Simulation summary

GGA-PBEsol predicts that Zr5TiGa2C2 [Amm2, orthorhombic] has a cell volume V of 335.4 Å³ and a number of formula units Z of 2.
r²SCAN gives CuSi3 [R-3m] a conventional cell volume (hexagonal axes) of 2555 Å³ and a number of atoms in the cell of 144.
LAK gives CdSe [Fm-3m, cubic] a unit cell volume (8 atoms) of 194.9 Å³ and a volume per atom of 24.36 Å³.
GGA-PBE gives FeVO4·H2O [P-1, triclinic] a volume of the unit cell of 198.4 Å³ and a number of atoms in the cell of 18.